DFT results

formula	space group	system	functional	density of states within about 0.2 eV of the Fermi energy [states/eV per atom]	degree of spin polarisation around E<sub>F</sub> [%]	largest on-site spin moment [Bohr magnetons]	strain energy E<sub>s</sub> [meV per atom]	uniaxial tensile stress (negative in compression) [GPa]
Ir<sub>7</sub>Ni	Fm-3m	uniaxial strain ε = +3% along [110]	DFT (PBEsol)	1.149	1.04	0.857	19.30	14.29